{"formula": "ErAgTe2", "sg": "P-42_1m", "xc": "r²SCAN+rVV10", "unit cell volume [Å³]": 228.4, "number of formula units Z": 2}